Calculated properties

1. NiPd4Pt4 [#139]: DFT-r2SCAN magnetic moment per atom 0.48 μB/atom
2. HgO (mercury(II) oxide) [#154], +1.6% [0001] uniaxial strain: DFT (LDA) (remark: without LO-TO splitting) highest phonon wavenumber at q = 0 (without LO–TO splitting) 570 cm-1
3. Ag2HgS2SnTe2 [#5]: r2SCAN+rVV10 occupied S 3p band centre relative to the VBM -3.30 eV
4. BiCd4O(BO3)3 [Cm]: GW (G0W0 from r2SCAN) theoretical smallest valence-to-conduction band separation at the same k-point 4.71 eV, renormalisation factor Z at the valence-band maximum 0.78, Z(CBM) 0.83, theoretical band gap in the presence of spin-orbit coupling 3.88 eV, theoretical direct gap Eg,dir with spin-orbit coupling included 4.42 eV
5. Fm-3m Na2Se(111) on I-42d CdSiAs2(110): r2SCAN+rVV10 ideal work of separation (W_sep) 0.28 J/m^2, shortest nearest-neighbor distance across the interface 2.80 Å, interface dipole barrier -1.18 eV
6. As3B2Ga2Sb [#156], biaxially strained by -2% in the (10-10) plane: DFT (LDA) mean density of states in a window of roughly ±0.2 eV centred on EF 0.150 states/eV per atom
7. hexagonal boron nitride, S hopping between interstitial positions, neutral: RPA+ on HSE06's orbitals (remark: this method missed its lab check) Em in the (0 0 1) plane 0.12 eV
8. CuPN2 [I-42d], -1.2% uniaxial strain along [001]: PET-OMat-S+D3(BJ) (machine-learned potential) strain energy per atom 0.787 meV atom⁻¹, stress along the uniaxial loading direction (positive for tension) -2.209 GPa
9. Mg4N4Ti [#2]: DFT-r2SCAN square root of the a-axis mean-square displacement of N at 298 K 0.073 Å, u_rms(N) along b at 298 K 0.073 Å, square root of the c-axis mean-square displacement (MSD) of N at 298 K 0.070 Å
10. Al3NiPdRhZr3 [#174]: DFT-r2SCAN zirconium 4d occupation number per atom 3.0, zirconium 4d band centre (filled states only, Fermi level at zero) -2.40 eV, nickel 3d occupation number per atom 8.9, nickel 3d band centre (filled states only, Fermi level at zero) -2.22 eV, rhodium 4d occupation number per atom 8.3, rhodium 4d band centre (filled states only, Fermi level at zero) -3.24 eV
11. Ca2I2O4SiSn [#2]: r2SCAN+rVV10 volume 20.3 Å3/atom
12. IrMg2Pd [#225], Ir-193 Moessbauer spectrometry: DFT-r2SCAN Ir Mössbauer isomer shift with respect to iridium metal -0.33 mm/s, Mössbauer quadrupole splitting of iridium 0.00 mm/s
13. RbMnThS4 [P-1]: r2SCAN+rVV10 me* at 2° from the (100) plane normal 1.0 mₑ, effective mass of electrons at an angle of 2° to the crystallographic b axis 5.7 mₑ, effective mass of electrons along the ab-plane normal 26 mₑ
14. Cu2ZnSnS4 (CZTS) [#40], +0.8% [100] uniaxial strain: DFT-r2SCAN cell parameter a 7.729 Å, unit-cell parameter b 7.718 Å, unit-cell edge length c 10.74 Å, theoretical density 4.554 g/cm^3, average nearest-neighbor distance 2.304 Å, shortest bond length from S to its first coordination sphere 2.237 Å [experiment: unstrained Cu2ZnSnS4 (tetragonal, I-4): density 4.49 g/cm³ (directly measured density)]
15. Ca3(SO4)3·2H2O [#5]: DFT-r2SCAN me* 0.57 mₑ
16. PtTe6 [#148], (3-1-21) surface: r2SCAN+rVV10 E_vac − EF 5.05 eV
17. Ba5CaTe6 [#12], 300 K: r2SCAN+rVV10 cubic anharmonicity of the forces at classical thermal amplitudes as a percentage of the harmonic term 21, percent of heat-carrying phonon scattering due to four-phonon processes 11, coherences' conductivity κC as a percentage of total lattice thermal conductivity 7
18. CGeSi2 [#115], -1.5% [100] uniaxial strain: SCAN+rVV10 mean density of states in a window of roughly ±0.2 eV centred on EF 0.064 states/eV per atom
19. Co2Ge2Hf [#139]: DFT-HSE06 volume 14.1 Å3/atom
20. Ag6GaIn5 [#71]: DFT-r2SCAN L* 89, CIE 1976 a* coordinate 3, CIE 1976 b* coordinate -5, C* 6
21. Mn2TaTi3 [#123]: DFT-r2SCAN volume dependence of the magnetic moment, ∂ln m/∂ln V 9.07, hydrostatic bulk modulus 122 GPa
22. La12Mn5C15 [P-62m]: DFT-r2SCAN carbon 2p occupation number per atom 3.1, carbon 2p band centre (filled states only, Fermi level at zero) -3.27 eV
23. C14H12BrNO2 [#7]: r2SCAN+rVV10 magnitude of e²qQ/h at the Br site 544 MHz, highest Br NQR frequency 272 MHz
24. Sr2MgBi2 [Cmc21], electrons: HSE06 with spin–orbit coupling thermopower at 300 K for a doping level of 1e+18 cm⁻³ -198 uV/K, thermopower at 300 K for a doping level of 1e+19 cm⁻³ -125 uV/K, thermopower at 300 K for a doping level of 1e+20 cm⁻³ -51 uV/K